Compound	Space group	Theory	Result
triclinic AgMn(CO3)2	P-1	r²SCAN+U	cell volume V (Z = 1) 109.2 Å³; volume per atom 10.92 Å³
Pd3Cu	Cmmm	PET-OMat-S (machine-learned potential)	unit-cell volume 116.3 Å³; number of formula units Z 2; volume per atom 14.54 Å³
monoclinic Mg2GeHfO6	Cc	GGA-PBE	unit cell volume 529.0 Å³; number of formula units Z 4
monoclinic SrCdP2O7	P21/c	r²SCAN	unit cell volume 602.4 Å³; number of atoms in the cell 44; volume per atom 13.69 Å³
hexagonal ordered Ga0.5Al0.5Te	P-6m2	HSE06+D3	unit cell volume 249.8 Å³; number of atoms in the cell 8; volume per atom 31.23 Å³
La2Al3LuO9	P3m1	SevenNet-0 (machine-learned potential)	volume of the conventional unit cell 179.3 Å³; number of atoms in the cell 15
cubic Hf6ScGaN	F-43m	PET-OMat-S (machine-learned potential)	unit cell volume 701.5 Å³; number of formula units Z 4
tetragonal ZrP2S6	P42/m	r²SCAN	conventional cell volume (Z = 2) 441.5 Å³
ZnInGaSe4	I-4	MACE-MPA-0 (machine-learned potential)	unit-cell volume (Z = 2) 377.3 Å³
cubic Cs2MnCl6	Fm-3m	SevenNet-0 (machine-learned potential)	unit cell volume 1145 Å³; number of atoms in the cell 36; volume per atom 31.81 Å³
monoclinic ordered TiNiGe0.25Si0.75	Pm	GGA-PBEsol	cell volume V 155.8 Å³; number of atoms in the cell 12
orthorhombic Y3Se2S	Immm	GGA-PBEsol	volume of the unit cell (12 atoms) 266.0 Å³; volume per atom 22.17 Å³